Simulation summary

We ran PBEsol+DMFT on a slab cut parallel to the (101) plane of Mg<sub>2</sub>Pt<sub>4</sub>Pd<sub>2</sub>B (around 9 Å thick, {111} surface in the parent cubic setting, substitutional Hg on the outermost Mg sites) and found that its electronic specific heat coefficient C<sub>el</sub>/T is 10.215 mJ/(mol K²).

We ran r²SCAN on tetragonal Sc<sub>3</sub>SnO in P4/mbm, tetragonal and found that its C<sub>el</sub> is 2.5 J/(mol K).

When BiCoTeO6 in P-31c is calculated with a learned potential, harmonic, on a structure that the potential relaxed and DFT didn't, the first phononic band gap edge ratio from a machine-learned interatomic potential (upper/lower, 1 when there is no gap) is 1.02, the zero-point energy from a machine-learned potential is 73.2 meV per atom and the vibrational entropy at 298 K from a machine-learning potential is 165.6 J/(mol K).

When tetragonal MgSc<sub>3</sub>Ru<sub>2</sub> in P4/mmm, tetragonal is calculated with PBEsol+DMFT, the electronic specific heat coefficient C<sub>el</sub>/T is 9.456 mJ/(mol K²).

When orthorhombic Zr<sub>3</sub>RhAl<sub>3</sub> in Cmcm, orthorhombic is calculated with r²SCAN, the E above hull is 69 meV per atom, the cohesive energy per atom is 5.40 eV/atom, the total DOS at the Fermi energy is 0.69 per eV per atom, the γ<sub>bare</sub> is 11.34 mJ/(mol K²) and the theoretical density is 5.85 g/cm3.

We ran r²SCAN on LiRaYS3 in Cmcm and found that its heat capacity C<sub>v</sub> at 50 K is 38.4 J/(mol K), its heat capacity C<sub>v</sub> at 100 K is 81.6 J/(mol K), its heat capacity C<sub>v</sub> at 200 K is 121.8 J/(mol K), its heat capacity C<sub>v</sub> at 298 K is 135.6 J/(mol K), its heat capacity C<sub>v</sub> at 600 K is 145.8 J/(mol K) and its heat capacity C<sub>v</sub> at 1000 K is 148.2 J/(mol K).

We ran r²SCAN on rhombohedral Nb<sub>2</sub>Mn<sub>3</sub>Co in R-3m, rhombohedral and found that its E above hull is 70 meV per atom, its cohesive energy per atom is 4.60 eV/atom, its total DOS at the Fermi energy is 0.98 per eV per atom, its γ<sub>bare</sub> is 13.86 mJ/(mol K²) and its theoretical density is 8.10 g/cm3.

When rhombohedral La<sub>3</sub>Ru<sub>2</sub> in R-3c, rhombohedral is calculated with r²SCAN, the E above hull is 87 meV per atom, the cohesive energy per atom is 5.08 eV/atom, the total DOS at the Fermi energy is 0.44 per eV per atom, the γ<sub>bare</sub> is 5.15 mJ/(mol K²) and the theoretical density is 7.20 g/cm3.

We ran PBEsol+DMFT on the (110) surface of TaCo2Al in Fm-3m (4.2 Å film) and found that its electronic specific heat coefficient C<sub>el</sub>/T is 13.024 mJ/(mol K²).

We ran PBEsol+DMFT on BaAu3Ni2 in P6/mmm and found that its electronic specific heat coefficient C<sub>el</sub>/T is 22.410 mJ/(mol K²).

We ran r²SCAN on monoclinic CoNi in C2/m, monoclinic and found that its E above hull is 29 meV per atom, its cohesive energy per atom is 4.68 eV/atom, its total DOS at the Fermi energy is 0.80 per eV per atom, its γ<sub>bare</sub> is 3.76 mJ/(mol K²) and its theoretical density is 9.19 g/cm3.

We ran r2SCAN+rVV10 on tetragonal Tl<sub>6</sub>SCl<sub>4</sub> in P4/mnc, tetragonal and found that its heat capacity C<sub>v</sub> at 50 K is 180 J/(mol K), its heat capacity C<sub>v</sub> at 100 K is 239 J/(mol K), its heat capacity C<sub>v</sub> at 200 K is 264 J/(mol K), its heat capacity C<sub>v</sub> at 298 K is 270 J/(mol K), its heat capacity C<sub>v</sub> at 600 K is 273 J/(mol K) and its heat capacity C<sub>v</sub> at 1000 K is 274 J/(mol K).